Task: estimate the HISS result for Zr₃Sb [Pm3̄m] (on the lattice of Ti3Sb).
Answer: computed band gap 0.0 eV